With HSE06, we obtain for Pb4SSe2Te (space group R3m) (remark: doubtful) a hole mass (harmonic mean over directions) of 0.135 m_e.
With HSE06+D3(BJ), we obtain for C6H8F4Hg2N2 (space group P-1) (remark: doubtful) a hole mass (harmonic mean over directions) of 1.712 m_e.
Calculations on Pb₂HgI₂Cl₂ (space group Cm) with vdW-DF2 yield a hole mass (harmonic mean over directions) of 0.558 m_e.
Calculations on delafossite CuInO2 (space group R-3m) (+2.25% shear strain between [0001] and [11-20]) with r2SCAN (remark: doubtful) yield a hole mass (harmonic mean over directions) of 3.153 m_e.
Calculations on strontium nitride hydride (space group Fd3̄m) (keeping the Sr₂NF lattice) with PBEsol yield a hole mass (harmonic mean over directions) of 4.051 m_e.
Calculations on AlAgSTe (space group Cc) with rev-vdW-DF2 (remark: doubtful) yield a hole mass (harmonic mean over directions) of 0.352 m_e.
With r2SCAN, we obtain for HgZn₃Cd₂S₅Te (space group P1) a hole mass (harmonic mean over directions) of 0.326 m_e and an energy of mixing from Cd2Zn4S5Te and Cd2Hg4S5Te in the P3 structure of -5.925 meV/atom.
Calculations on indium gallium aluminum nitride (In₅GaAlN₇) (space group R3m) with r2SCAN (remark: doubtful) yield a hole mass (harmonic mean over directions) of 0.689 m_e.
With r2SCAN, we obtain for Al₃InSbAs₃ (space group P3m1) a hole mass (harmonic mean over directions) of 0.248 m_e, a shear modulus (Hill average) of 35.70 GPa, a Young's modulus (Hill average) of 90.46 GPa, an elastic constant C11 of 115.8 GPa and an elastic constant C12 of 43.21 GPa.
Calculations on HgZn3Se2Te2 (space group Pm) with AM05 (remark: doubtful: the gap is so narrow that the bands may be inverted) yield a hole mass (harmonic mean over directions) of 0.092 m_e.
With r2SCAN, we obtain for GaAl₅P₅As (space group Pmm2) a hole mass (harmonic mean over directions) of 0.362 m_e.
Calculations on Ga₂ZnSe₂S₂ (space group P4̄2m) (2/2 superlattice) with HLE17 yield a hole mass (harmonic mean over directions) of 1.052 m_e.